Calculated properties

Hf2Nb2CN (space group Cmmm); DFT-PBEsol (remark: without LO-TO splitting); maximum zone-center phonon frequency (no LO-TO splitting) 669 cm^-1
Sr$_2$N$_2$F (space group No. 15); DFT-r2SCAN (remark: without LO-TO splitting); maximum zone-center phonon frequency (no LO-TO splitting) 1231 cm^-1
Cs$_4$Mg$_3$F$_{10}$ (space group No. 64); DFT-r2SCAN (remark: without LO-TO splitting); maximum zone-center phonon frequency (no LO-TO splitting) 541 cm^-1
Ba2SrH3O3Br3 (space group R3); DFT-r2SCAN (remark: doubtful: differences from other cells or methods may come from unequal k-meshes, smearings or other settings; without LO-TO splitting); maximum zone-center phonon frequency (no LO-TO splitting) 3738 cm^-1
Ga$_3$BNSb$_3$ (space group No. 38), using the Ga$_3$BNAs$_3$ cell parameters; DFT-r2SCAN (remark: without LO-TO splitting); maximum zone-center phonon frequency (no LO-TO splitting) 754 cm^-1
Ga$_2$Al$_2$PAs$_3$ (space group No. 160); SevenNet-0 (machine-learned potential) (remark: without LO-TO splitting); maximum zone-center phonon frequency (no LO-TO splitting) 345 cm^-1
BaCu(SeO$_4$)$_2$ (space group No. 2); DFT-r2SCAN (remark: without LO-TO splitting); maximum zone-center phonon frequency (no LO-TO splitting) 887 cm^-1
LaYSb$_2$O$_8$ (space group No. 82); DFT-r2SCAN (remark: without LO-TO splitting); maximum zone-center phonon frequency (no LO-TO splitting) 736 cm^-1
Cu3TeS3F (space group R3m); DFT-r2SCAN (remark: without LO-TO splitting); maximum zone-center phonon frequency (no LO-TO splitting) 359 cm^-1